At the DFT-PBEsol level, rhombohedral BaTiO3 (R3m, rhombohedral) shows a unit cell volume (hexagonal axes, Z = 3) of 192.8 Å³.

At the r2SCAN+rVV10 level, Pb4(CO3)Br6·H2O (P2_1/m, monoclinic) shows a cell volume (Z = 2) of 705.8 Å³.

At the r2SCAN+rVV10 level, BaPbZr2O6 (P4/mmm, tetragonal) shows a unit cell volume of 145.1 Å³ and a number of formula units Z of 1.

According to MACE-MPA-0 (machine-learned potential), BiSbO2Se2 (Cmmm, orthorhombic) (remark: doubtful: it relaxed to a cell whose proportions differ from the given one's by over 8%) has a conventional cell volume (12 atoms) of 260.5 Å³.